formula & space group & system & functional & remark & result \\
\hline
TlPCl$_{3}$ & #2 & - & r²SCAN+rVV10 shifted to the HSE06 gap & - & refractive index at 589 nm nearly normal to the ac plane 1.95; refractive index (589 nm, 3° from c) 2.02; index of refraction at 3° to the a-axis for a wavelength of 589 nm 5.26 \\
La2Ni2InAl & Cm & - & r2SCAN meta-GGA & - & spectral reflectance R(λ) at 450 nm 51 %; spectral reflectance R(λ) at 550 nm 51 %; spectral reflectance R(λ) at 633 nm 53 %; spectral reflectance R(λ) at 650 nm 54 % \\
Zr$_{3}$TiO$_{8}$ & #1 & - & r2SCAN meta-GGA & - & formation energy from the elements -3.62 eV per atom \\
K$_{2}$BaPu$_{3}$O$_{12}$ & #2 & - & r²SCAN+U & - & net spin moment 0.11 Bohr magnetons per atom \\
Cs2RbFe(CN)6 & P21/c & - & r2SCAN meta-GGA & - & Pugh's ductility index (B/G) 3.01; longitudinal wave speed c$_{L}$ 2.89 km/s; transverse acoustic velocity 1.39 km/s; mean sound speed 1.56 km/s; T$_{D}$ 164 K; κ$_{ph}$,min 0.39 W/(m·K) \\
TaCo$_{3}$ & #69 & - & LDA (VWN) & - & net spin moment 0.52 Bohr magnetons per atom \\
TlEuMnS3 & P21/m & - & r2SCAN meta-GGA & - & absolute value of the spin moment μ$_{S}$ at the Eu site (SOC included) 6.55 μ_B; absolute value of the spin moment μ$_{S}$ at the Mn site (SOC included) 3.76 μ_B \\
Pbcn V2C(110) on F-43m ZnTe(110) & - & - & r²SCAN+rVV10 with HSE06 band edges & this method failed a lab check: a barrier's change between two metals on one substrate & E$_{c}$ − E$_{F}$ at the interface 0.91 eV; E$_{F}$ − E$_{v}$ at the interface 1.13 eV \\
zinc oxide (000$\bar{1}$)/strontium monosilicide interface & - & - & r²SCAN with HSE06 band edges & this method failed its lab check & E$_{c}$ − E$_{F}$ at the interface -0.38 eV; E$_{F}$ − E$_{v}$ at the interface 2.88 eV \\
YbGa$_{5}$ & #139 & n-type carriers & r²SCAN + spin-orbit coupling & The undoped crystal's own electrons and holes change the coefficient by 10 μV/K or more up to 10²¹ per cm³ at 300 K, up to 10²¹ at 600 K and up to 10²¹ at 900 K, and the second set's often at heavier doping and lower temperature too. Those values hang on the overlap, and on giving electrons and holes the same relaxation time. r2SCAN can close a real gap & Seebeck coefficient S at T = 600 K and doping concentration 1e+18 cm⁻³ -32 μV K⁻¹; Seebeck coefficient S at T = 600 K and doping concentration 1e+19 cm⁻³ -32 μV K⁻¹; Seebeck coefficient S at T = 600 K and doping concentration 1e+20 cm⁻³ -31 μV K⁻¹; Seebeck coefficient S at T = 600 K and doping concentration 1e+21 cm⁻³ -19 μV K⁻¹ \\
TiMoCo$_{6}$ & #25 & - & r2SCAN meta-GGA & - & formation energy from the elements -0.01 eV per atom \\
Pd$_{8}$CuAg$_{2}$ & #12 & - & r2SCAN meta-GGA & - & volume 15.1 Å³/atom \\